Computed values

## HgMo₆S₈ (space group R-3)
DFT-r2SCAN results
unit cell volume (hexagonal axes): 842.0 Å³
number of formula units Z: 3
volume per atom: 18.71 Å³

## Hg₂SSe₃Zn₂ (space group P3m1)
vdW-DF3-opt1 results
unit cell volume: 199.3 Å³
number of atoms in the cell: 8

## As₂CaCs₂Mg (space group P-4m2)
DFT-r2SCAN results
unit cell volume (Z = 1): 203.8 Å³

## NaLiSO₄ (lithium sodium sulfate) (space group I-4)
DFT-r2SCAN results
unit cell volume (Z = 2): 188.3 Å³

## Br₄LiNi (space group I-4)
PET-OMat-S (machine-learned potential) results
unit cell volume (12 atoms): 391.4 Å³

## BiCl₄Li (space group C2/m)
PBE+D3(BJ) results
unit cell volume: 307.2 Å³
number of formula units Z: 2

## CaHPZn (space group P6₃mc)
DFT-PBEsol results
unit cell volume (Z = 2): 129.4 Å³

## KNaIn2Br4 (space group P2/m)
DFT-r2SCAN results
unit cell volume: 272.3 Å³
number of atoms in the cell: 8

## BaMnO₃ (barium manganite) (space group P6₃mc)
DFT-PBEsol results
unit cell volume: 130.7 Å³
number of formula units Z: 2

## Ta3In (space group Pm-3n)
r2SCAN+rVV10 results
unit cell volume: 147.3 Å³
number of atoms in the cell: 8

## Mg3Pt2Cu (space group Cmmm)
mBEEF results
unit cell volume: 181.5 Å³
number of formula units Z: 2

## Co₂O₄PbPd (space group P2/m)
DFT-PBEsol results
unit cell volume: 90.25 Å³
number of formula units Z: 1
volume per atom: 11.28 Å³

## AgBi₃O₆ (space group P2/m)
DFT-PBEsol results
unit cell volume: 150.5 Å³
number of formula units Z: 1

## Cu2ZrPd (space group P4/mmm)
EAM (force field) results
unit cell volume: 59.65 Å³
number of formula units Z: 1
volume per atom: 14.91 Å³

## Y3BBi (space group Pm-3m)
r2SCAN+rVV10 results
unit cell volume: 126.5 Å³
number of atoms in the cell: 5

## IrMo (space group P4/mmm)
r2SCAN+SOC results
unit cell volume (Z = 1): 29.51 Å³

## Ca3Hf2Ge (space group P4/nmm)
DFT-r2SCAN results
unit cell volume: 361.4 Å³
number of formula units Z: 2

## BaCa₄Se₂Te₃ (space group Cm)
DFT-HSE06 results
unit cell volume (20 atoms): 640.1 Å³

## C₂UZr (space group R-3m)
DFT-r2SCAN results
unit cell volume (hexagonal axes, 12 atoms): 171.7 Å³

## HfO₈Ti₂Zr (space group P422)
PBEsol+U results
unit cell volume: 125.0 Å³
number of atoms in the cell: 12

## F₆GaMn (space group R-3)
DFT-r2SCAN results
unit cell volume (hexagonal axes, 24 atoms): 290.5 Å³
volume per atom: 12.10 Å³

## IrRhZn₂ (space group Fm-3m)
DFT-r2SCAN results
unit cell volume: 214.7 Å³
number of formula units Z: 4

## CdHg₃S₂SeTe (space group Amm2)
DFT-PBEsol results
unit cell volume (16 atoms): 454.3 Å³

## HoIrSi₃ (space group I4mm)
DFT-r2SCAN results
unit cell volume (10 atoms): 168.8 Å³

## PS₂Y₃ (space group C2/m)
PET-MAD-S 1.6 (machine-learned potential) results
unit cell volume: 522.6 Å³
number of atoms in the cell: 24
volume per atom: 21.78 Å³

## As₂BaS₄ (space group P1)
r2SCAN+rVV10 results
unit cell volume (7 atoms): 179.6 Å³
volume per atom: 25.66 Å³

## InNiSb₂ (space group I-42d)
HSE06+D3 results
unit cell volume: 398.1 Å³
number of formula units Z: 4
volume per atom: 24.88 Å³

## AlGaInN₃ (space group Cm)
DFT-PBE results
unit cell volume: 303.6 Å³
number of atoms in the cell: 24

## CGeSi₂ (space group P3m1)
CHGNet 0.3.0 (machine-learned potential) results
remark: doubtful: it relaxed to a cell whose proportions differ from the given one's by over 8%
unit cell volume (8 atoms): 116.1 Å³
volume per atom: 14.52 Å³

## O₆RuScSr₂ (space group P4/mmm)
DFT-r2SCAN results
unit cell volume: 127.9 Å³
number of atoms in the cell: 10

## PdRhVW (space group Pmmm)
DFT-PBEsol results
unit cell volume (Z = 1): 55.92 Å³
volume per atom: 13.98 Å³

## CoMnF6 (space group R-3)
DFT-PBE results
unit cell volume (hexagonal axes, 24 atoms): 296.9 Å³